{"compound": "potarite (PdHg)", "space_group": "P4/mmm", "system": "pH: 14", "method": "r2SCAN", "potential at which OH adsorbs in r2SCAN [V]": 0.95, "electrosorption valency of OH in r2SCAN": -1.0}